compound & symmetry & theory & result \\
\hline
rhombohedral YSiTe$_3$ & R-3 & r2SCAN meta-GGA & unit cell volume (hexagonal axes, 30 atoms) 1046 Å³ \\
LiAuO2 & Cmcm & DFT (PBEsol) & unit cell volume (Z = 4) 199.3 Å³; volume per atom 12.46 Å³ \\
orthorhombic TiNbO$_4$ & Cmmm & PET-OMat-S (machine-learned potential) & unit cell volume (Z = 2) 138.0 Å³ \\
trigonal SrCd$_2$Bi$_2$ & P-3m1 & HSE12s & unit cell volume (5 atoms) 164.2 Å³ \\
GeSc2SeTeS2 & Imm2 & DFT (PBEsol) & unit cell volume 317.0 Å³; number of formula units Z 2; volume per atom 22.65 Å³ \\
cubic Co$_6$Sn$_2$B & Fm-3m & r2SCAN meta-GGA & unit cell volume (Z = 4) 425.9 Å³ \\
tetragonal NaSr$_2$CuTi$_2$Ta$_2$O$_{12}$ & P4$_2$/n & r2SCAN meta-GGA & unit cell volume (40 atoms) 466.4 Å³ \\
HfSnS2Se2 & C2/m & PBE+D3(BJ) & unit cell volume 286.1 Å³; number of atoms in the cell 12 \\
NdPd2Ge2 & I4/mmm & HSE06 hybrid DFT & unit cell volume (10 atoms) 193.4 Å³ \\
tetragonal HfZrPt$_2$Pd$_4$ & P4/mmm & DFT (PBEsol) & unit cell volume 125.0 Å³; number of formula units Z 1 \\
In4SnSe8 & I-4 & r²SCAN+rVV10 & unit cell volume (Z = 2) 762.6 Å³; volume per atom 29.33 Å³ \\
Tl3Mg & P63/mmc & DFT (PBEsol) & unit cell volume 209.7 Å³; number of formula units Z 2; volume per atom 26.21 Å³ \\
cubic Ir$_4$ZrGa$_3$ & Im-3m & DFT (PBEsol) & unit cell volume (16 atoms) 234.8 Å³ \\
orthorhombic YPtGa$_4$ & Cmcm & r2SCAN meta-GGA & unit cell volume 435.2 Å³; number of formula units Z 4 \\
triclinic CsSeS & P-1 & r²SCAN+rVV10 & unit cell volume 211.1 Å³; number of formula units Z 2 \\
monoclinic HfZrSSe$_3$ & C2/m & rev-vdW-DF2 & unit cell volume 583.6 Å³; number of formula units Z 4 \\